Computed values

V2FeRu3 in P4/mmm; r2SCAN+SOC; mL(V) with spins along the c direction: -0.003 μB; orbital moment μL of V for spins parallel to the a axis: -0.008 μB